Simulation summary

Calculations on Sr2Pd3AgAs4 (space group P-4m2) with DFT (r2SCAN) yield a volume of the unit cell (10 atoms) of 204.5 Å³. Calculations on Ba4SnPbO8 (space group Cmmm) with DFT (r2SCAN) yield a volume of the unit cell of 479.5 Å³, a number of formula units Z of 2 and a volume per atom of 17.12 Å³.